Calculated properties

MACE-MPA-0+D3(BJ) (machine-learned potential) predicts that ScLiSe2 [P-3m1] has a volume of the unit cell (4 atoms) of 78.82 Å³ and a volume per atom of 19.71 Å³.
r²SCAN+rVV10 gives kermesite (Sb2OS2) [P-1] a unit cell volume (Z = 4) of 445.2 Å³.
SevenNet-0 (machine-learned potential) gives CaCuO2 [Cmmm] a unit cell volume of 96.04 Å³, a number of formula units Z of 2 and a volume per atom of 12.00 Å³.
PBEsol predicts that KBrF [I4/mmm] has a volume of the unit cell (Z = 4) of 281.0 Å³.
PBEsol gives Ti3HgH3 [Pm-3n] a conventional cell volume of 149.1 Å³, a number of formula units Z of 2 and a volume per atom of 10.65 Å³.
r²SCAN+rVV10 gives NiSnSb2S6 [P-1] a cell volume V (Z = 2) of 451.6 Å³.
PBEsol gives Hf4RuRh [P4/mmm] a unit cell volume of 107.7 Å³ and a number of atoms in the cell of 6.
r²SCAN gives KScHf2O6 [Imm2] a volume of the unit cell of 254.5 Å³ and a number of atoms in the cell of 20.
PBE gives PbVGe2 [R3m] (remark: not the ground state) a unit cell volume (hexagonal axes, 12 atoms) of 263.5 Å³.
r²SCAN gives Rb2Li4Ac2BiSb3 [Cm] a volume of the conventional unit cell (24 atoms) of 783.4 Å³.
PET-OMat-S (machine-learned potential) predicts that Fe3Pb2 [R-3m] has a unit cell volume (hexagonal axes) of 535.2 Å³ and a number of formula units Z of 6.
HSE06 gives RbSbF6 [Fm-3m] a unit-cell volume (32 atoms) of 835.8 Å³.
PBEsol predicts that Al4PAs2Sb [Pmm2] has a unit cell volume of 189.9 Å³, a number of formula units Z of 1 and a volume per atom of 23.74 Å³.
PBEsol predicts that MgC2 [P42/mnm] has a cell volume of 75.50 Å³, a number of atoms in the cell of 6 and a volume per atom of 12.58 Å³.
r²SCAN predicts that rhombohedral BaTiO3 [R3m] has a volume of the unit cell (hexagonal axes, 15 atoms) of 195.4 Å³ and a volume per atom of 13.03 Å³.
PBEsol gives face-centered cubic Ir a conventional cell volume (4 atoms) of 56.19 Å³ and a volume per atom of 14.05 Å³.
r²SCAN predicts that GdIr3Pt2 [Cmmm] has a volume of the unit cell (Z = 2) of 210.4 Å³.
PBEsol gives V9Mo [C2/m] a cell volume V (20 atoms) of 262.8 Å³ and a volume per atom of 13.14 Å³.
PET-OMat-S (machine-learned potential) predicts that TiVWCo9 [R3m] has a volume of the conventional unit cell (hexagonal axes) of 406.8 Å³ and a number of atoms in the cell of 36.
PET-OMAD-S (machine-learned potential) gives GeSb2Se4 [R-3m] (remark: doubtful: it relaxed to a cell whose proportions differ from the given one's by over 8%) a unit cell volume (hexagonal axes) of 496.3 Å³ and a number of atoms in the cell of 21.
PET-MAD-S 1.6+D3(BJ) (machine-learned potential) predicts that Ga4TeSe3 [P-3m1] has a unit cell volume of 413.6 Å³ and a number of atoms in the cell of 16.
r²SCAN+rVV10 predicts that Rb2CdPaSe4 [P2/m] has a unit-cell volume of 243.0 Å³ and a number of atoms in the cell of 8.
r²SCAN gives RbKS5 [Cm] a volume of the unit cell (Z = 2) of 436.0 Å³.
PBEsol predicts that InBPAs [Pmm2] has a unit-cell volume of 74.78 Å³ and a number of atoms in the cell of 4.